DFT results

| compound | space group | functional | remark | result |
|---|---|---|---|---|
| MoW3O12 | #1 | DFT-PBEsol | - | cell volume V 217.4 Å³; number of formula units Z 1; volume per atom 13.59 Å³ |
| CaAu2O4 | #88 | DFT-PBEsol | - | volume of the unit cell 364.9 Å³; number of atoms in the cell 28; volume per atom 13.03 Å³ |
| stannite-type CuMn2InSe4 | I-42m | B3LYP | - | volume of the unit cell (Z = 2) 422.4 Å³ |
| Ti2SnO6 | #162 | DFT-r2SCAN | - | cell volume V (9 atoms) 96.79 Å³ |
| SrAl2Se4 | #125 | AM05 | - | unit cell volume (Z = 2) 370.6 Å³ |
| tetragonal Sr2FeMoO6 | #139 | DFT-r2SCAN | - | volume of the unit cell 246.5 Å³; number of formula units Z 2; volume per atom 12.33 Å³ |
| La3Al15Ti5O37 | #9 | DFT-r2SCAN | doubtful: the cell isn't fully relaxed | unit-cell volume 2495 Å³; number of formula units Z 4; volume per atom 10.39 Å³ |
| Zr5In | #65 | DFT-r2SCAN | - | cell volume V (12 atoms) 273.2 Å³; volume per atom 22.77 Å³ |